MoTi₃HfC₅ (space group R3m)
functional: r2SCAN
E_f: -0.86 eV/atom